With r2SCAN+rVV10, we obtain for InNi2Co2U (#115) a unit cell volume (Z = 2) of 163.4 Å³ and a volume per atom of 13.61 Å³.
Calculations on CuMgNF (#156) with GGA-PBE yield a unit cell volume of 56.33 Å³ and a number of atoms in the cell of 4.
Calculations on TaNbB2 (#123) with PET-MAD-S 1.6 (machine-learned potential) yield a unit cell volume of 49.16 Å³ and a number of formula units Z of 1.
With LDA, we obtain for HfZrS4 (#187) a unit cell volume of 124.1 Å³ and a number of formula units Z of 1.
Calculations on Ge5Sn (#119) with GGA-PBEsol yield a unit cell volume of 296.4 Å³ and a number of formula units Z of 2.
With r²SCAN, we obtain for Sn2NaSb2 (#164) a unit cell volume (5 atoms) of 158.9 Å³ and a volume per atom of 31.79 Å³.
Calculations on NdB (#63) with r²SCAN yield a unit cell volume of 166.7 Å³ and a number of atoms in the cell of 8.
With r2SCAN+rVV10, we obtain for NbTaAg2Te5 (#2) a unit cell volume of 1843 Å³ and a number of formula units Z of 8.
With r²SCAN, we obtain for Zn3Hf2Sc3 (#71) a unit cell volume (Z = 2) of 312.2 Å³.
With r2SCAN+rVV10, we obtain for BePbKBr5 (#15) a unit cell volume of 1056 Å³, a number of formula units Z of 4 and a volume per atom of 32.99 Å³.
With r2SCAN+D3, we obtain for AlBr3 (P21/c) a unit cell volume (Z = 4) of 523.7 Å³.
With LAK, we obtain for PtHfSi (#216) a unit cell volume (12 atoms) of 226.8 Å³.